{"compound": "tetragonal Na3Tl5", "space_group": "I4/mmm", "method": "r2SCAN meta-GGA", "absorption of a small sphere in water (400 to 700 nm) [μm²/μm³]": 16, "absorption of a small sphere in water (700 to 1350 nm) [μm²/μm³]": 1.8}
{"compound": "CaAuIn3", "space_group": "P21/m", "method": "r2SCAN meta-GGA", "absorption of a small sphere in water (400 to 700 nm) [μm²/μm³]": 12, "absorption of a small sphere in water (700 to 1350 nm) [μm²/μm³]": 3.9}
{"compound": "orthorhombic La2Ni2Ga3Sn", "space_group": "Cmmm", "method": "r2SCAN meta-GGA", "absorption of a small sphere in water (400 to 700 nm) [μm²/μm³]": 19, "absorption of a small sphere in water (700 to 1350 nm) [μm²/μm³]": 6.7}
{"compound": "tetragonal Ni2AuAl3", "space_group": "P4/mmm", "method": "r2SCAN meta-GGA", "absorption of a small sphere in water (400 to 700 nm) [μm²/μm³]": 17, "absorption of a small sphere in water (700 to 1350 nm) [μm²/μm³]": 7.4}
{"compound": "YCo3Sn2", "space_group": "P6/mmm", "method": "r2SCAN meta-GGA", "absorption of a small sphere in water (400 to 700 nm) [μm²/μm³]": 17, "absorption of a small sphere in water (700 to 1350 nm) [μm²/μm³]": 5.9}
{"compound": "monoclinic La4Ge5Si2", "space_group": "P2/m", "method": "r2SCAN meta-GGA", "absorption of a small sphere in water (400 to 700 nm) [μm²/μm³]": 15, "absorption of a small sphere in water (700 to 1350 nm) [μm²/μm³]": 5.0}
{"compound": "orthorhombic Ir3Zn2Ga", "space_group": "Cmmm", "method": "r2SCAN meta-GGA", "absorption of a small sphere in water (400 to 700 nm) [μm²/μm³]": 19, "absorption of a small sphere in water (700 to 1350 nm) [μm²/μm³]": 8.7}
{"compound": "tetragonal NbZnGaAl", "space_group": "I-4m2", "method": "r2SCAN meta-GGA", "absorption of a small sphere in water (400 to 700 nm) [μm²/μm³]": 8.9, "absorption of a small sphere in water (700 to 1350 nm) [μm²/μm³]": 6.5}
{"compound": "YIrIn5", "space_group": "P4/mmm", "method": "r2SCAN meta-GGA", "absorption of a small sphere in water (400 to 700 nm) [μm²/μm³]": 14, "absorption of a small sphere in water (700 to 1350 nm) [μm²/μm³]": 5.5}
{"compound": "BaPd3Pt2", "space_group": "P6/mmm", "method": "r2SCAN meta-GGA", "absorption of a small sphere in water (400 to 700 nm) [μm²/μm³]": 16, "absorption of a small sphere in water (700 to 1350 nm) [μm²/μm³]": 4.3}
{"compound": "monoclinic La3Mg7Al4", "space_group": "C2/m", "method": "r2SCAN meta-GGA", "absorption of a small sphere in water (400 to 700 nm) [μm²/μm³]": 17, "absorption of a small sphere in water (700 to 1350 nm) [μm²/μm³]": 4.4}
{"compound": "MgZrZn11", "space_group": "C2/m", "method": "r2SCAN meta-GGA", "absorption of a small sphere in water (400 to 700 nm) [μm²/μm³]": 7.9, "absorption of a small sphere in water (700 to 1350 nm) [μm²/μm³]": 3.9}
{"compound": "hexagonal Zr4C2BiP", "space_group": "P-6m2", "method": "r2SCAN meta-GGA", "absorption of a small sphere in water (400 to 700 nm) [μm²/μm³]": 18, "absorption of a small sphere in water (700 to 1350 nm) [μm²/μm³]": 4.2}
{"compound": "orthorhombic LaNiAl3", "space_group": "Pnma", "method": "r2SCAN meta-GGA", "absorption of a small sphere in water (400 to 700 nm) [μm²/μm³]": 13, "absorption of a small sphere in water (700 to 1350 nm) [μm²/μm³]": 5.0}
{"compound": "orthorhombic Pt5GaAl2", "space_group": "Pbam", "method": "r2SCAN meta-GGA", "absorption of a small sphere in water (400 to 700 nm) [μm²/μm³]": 14, "absorption of a small sphere in water (700 to 1350 nm) [μm²/μm³]": 3.3}
{"compound": "tetragonal La2Pd3AuSb4", "space_group": "P-4m2", "method": "r2SCAN meta-GGA", "absorption of a small sphere in water (400 to 700 nm) [μm²/μm³]": 17, "absorption of a small sphere in water (700 to 1350 nm) [μm²/μm³]": 7.0}
{"compound": "monoclinic GeAsTe3", "space_group": "P2_1/m", "method": "r2SCAN+rVV10", "absorption of a small sphere in water (400 to 700 nm) [μm²/μm³]": 8.4, "absorption of a small sphere in water (700 to 1350 nm) [μm²/μm³]": 3.2}
{"compound": "La3BiTe2", "space_group": "P-3m1", "method": "r2SCAN+rVV10", "absorption of a small sphere in water (400 to 700 nm) [μm²/μm³]": 13, "absorption of a small sphere in water (700 to 1350 nm) [μm²/μm³]": 17}
{"compound": "tetragonal MgZn2Al2", "space_group": "I4/mmm", "method": "r2SCAN meta-GGA", "absorption of a small sphere in water (400 to 700 nm) [μm²/μm³]": 6.1, "absorption of a small sphere in water (700 to 1350 nm) [μm²/μm³]": 3.6}
{"compound": "hexagonal Ca3AuSn3Ge2", "space_group": "P-62m", "method": "r2SCAN meta-GGA", "absorption of a small sphere in water (400 to 700 nm) [μm²/μm³]": 14, "absorption of a small sphere in water (700 to 1350 nm) [μm²/μm³]": 6.0}
{"compound": "cubic Nb6PtAl", "space_group": "Pm-3", "method": "r2SCAN meta-GGA", "absorption of a small sphere in water (400 to 700 nm) [μm²/μm³]": 11, "absorption of a small sphere in water (700 to 1350 nm) [μm²/μm³]": 2.8}
{"compound": "hexagonal HfZr5", "space_group": "P6/mmm", "method": "r2SCAN meta-GGA", "absorption of a small sphere in water (400 to 700 nm) [μm²/μm³]": 11, "absorption of a small sphere in water (700 to 1350 nm) [μm²/μm³]": 4.5}
{"compound": "ZrRuAl2", "space_group": "P4/mmm", "method": "r2SCAN meta-GGA", "absorption of a small sphere in water (400 to 700 nm) [μm²/μm³]": 15, "absorption of a small sphere in water (700 to 1350 nm) [μm²/μm³]": 9.0}
{"compound": "tetragonal Ag5Zn4Sn", "space_group": "P4/mmm", "method": "r2SCAN meta-GGA", "absorption of a small sphere in water (400 to 700 nm) [μm²/μm³]": 14, "absorption of a small sphere in water (700 to 1350 nm) [μm²/μm³]": 1.6}